Computed values

Calculations on amorphous Hf38La31Zr22Ta9 oxide with r²SCAN+rVV10 (remark: a learned potential made the glass) yield a ρ of 7.311 g/cm3, an E-modulus of 116.732 GPa, a cation coordination number (mean) of 6.435, an average bond length d_avg of 2.231 angstrom and a formation energy per atom of -3.674 eV per atom.